V2FeCoIr2Al2 (space group P-4m2) was studied in r²SCAN, where its shear modulus equals 100 GPa, its modulus of elasticity equals 260 GPa, its Poisson's ratio ν equals 0.30, its volumetric mass density equals 10.4 g/cm3, its bulk modulus (K) equals 212 GPa and its AU equals 0.90. Sc3Se (space group Cmcm) was studied in r²SCAN, where its shear modulus equals 47.5 GPa, its modulus of elasticity equals 117 GPa, its Poisson's ratio ν equals 0.23, its volumetric mass density equals 4.17 g/cm3, its bulk modulus (K) equals 72.2 GPa and its AU equals 0.41. Within r²SCAN, MgNbN2 (space group I41/amd) is found to have a shear modulus of 182 GPa, a modulus of elasticity of 439 GPa, a Poisson's ratio ν of 0.21, a volumetric mass density of 5.89 g/cm3, a bulk modulus (K) of 247 GPa and an AU of 0.10. Lu2CdS4 (space group Fd-3m) was studied in r2SCAN+rVV10, where its shear modulus equals 25 GPa and its modulus of elasticity equals 68 GPa.